Calculated properties

Calculations on cubic Na6CdBr2Cl6 in #225 with r2SCAN+rVV10 yield a theoretical smallest direct band-gap energy E_g,dir of 4.79 eV.
With r2SCAN, we obtain for tetragonal Fe3Ni2 in #123 a wavelength of the reflectance dip of 410 nm and a R at the reflectance dip of 53 %.
With r2SCAN with HSE06 band edges, we obtain for Cl at the O position (Cl(O)) in monoclinic Ca11Al14O32 in #5 (4c site (0.22, 0.3, 0.63), most favorable growth conditions for this defect) (remark: further charges may be stable) a defect formation energy E^f for a mid-gap Fermi level of 0.08 eV.
With r2SCAN+rVV10, we obtain for orthorhombic Fr5Am2S4ICl8 in #71 a largest local spin moment inside an integration sphere of 5.56 μ_B.
Calculations on the Ir(111)/WO2(100) (tugarinovite structure) interface with r2SCAN+rVV10 (remark: this method failed its lab check) yield a separation work of 2.18 J/m², a metal–substrate work of adhesion W_a (not exceeding 2σ_metal) of 2.18 J/m² and a Young contact angle θ_Y of 105 degrees.
Calculations on Ca2Ru2O7 in Ima2 with r2SCAN yield an energy gain of the lowest magnetic state found (collinear or noncollinear) over the trial's own order of 0.0 meV per magnetic atom, a noncollinear stabilization energy with the crystal structure held fixed of 0.0 meV per magnetic atom, a noncollinear stabilization energy relative to the most stable collinear configuration of 0.0 meV per magnetic atom, a noncoplanar stabilization energy relative to the most stable coplanar or collinear spin configuration of 0.0 meV per magnetic atom, an energy of the FM state above the lowest magnetic order (collinear or noncollinear) of 125 meV per magnetic atom and a magnetization allowing for noncollinear spins of 0.00 T.
Calculations on Ba6Lu2Mo3O18 in R-3m with HSE06 yield a theoretical smallest direct band-gap energy E_g,dir of 3.35 eV and a theoretical band-gap energy (incl. SOC) of 3.20 eV.
Calculations on Na2Li2SnO4 in C2/m with DD-r2SCANH yield a theoretical bandgap of 5.66 eV.
Calculations on hexagonal RhBO3 in #176 with r2SCAN yield a mass per unit volume of 5.23 g cm⁻³, a formation energy ΔE_cp relative to the most competing phases of 170 meV atom⁻¹ and an atomisation energy per atom of 5.62 eV atom⁻¹.
With a learned potential, harmonic, on a structure that the potential relaxed and DFT didn't, we obtain for NiRh3Al5O in P-4m2 a frequency of the softest zone-centre optic mode with a machine-learning interatomic potential (negative when imaginary) of 15 cm⁻¹, a maximum phonon frequency at Γ from a machine-learned interatomic potential (no NAC) of 1126 cm⁻¹, a minimum phonon frequency over cell-doubling q-points with a machine-learned interatomic potential (negative values denote imaginary frequencies) of -29 cm⁻¹, a frequency of the most unstable phonon mode with a machine-learned interatomic potential (negative, or 0 if all modes are stable) of -29 cm⁻¹ and a maximum phonon frequency (machine-learning potential) of 1130 cm⁻¹.
With PET-OMat-S+D3(BJ) (machine-learned potential), we obtain for monoclinic In2GaTeSe2 in #8 (-2% strain applied along the [100] axis) a volume of 29.3 Å³ per atom.
Calculations on La2Pd3AuGa4 in P-4m2 with r2SCAN yield a DOS at E_F with SOC of 0.63 per eV per atom.